DFT results

Compound & Functional & Remark & n-type Schottky barrier [eV] & p-type Schottky barrier [eV] \\
\hline
Be on CdS(101̄0) & r²SCAN with HSE06 band edges & this method failed a lab check: a barrier's change between two contacts on one III–V crystal; this method failed a lab check: a barrier's change between two nitrides or other such compounds on Si or Ge & -0.218 & 2.38 \\
AuCu₃ on SiGe(100) & r²SCAN with HSE06 band edges & this method failed its lab check & 0.67 & 0.37 \\
hexagonal WN(101̄0)/cubic SiGe(110) & r²SCAN+rVV10 with HSE06 band edges & this method failed a lab check: a barrier's change between two metals on one substrate & 0.443 & 0.565 \\
C49 ZrSi₂(010)/cubic ZnGa₂O₄(100) & r²SCAN+rVV10 with HSE06 band edges & this method failed a lab check: a barrier's change between two metals on one substrate & 0.36 & 4.06 \\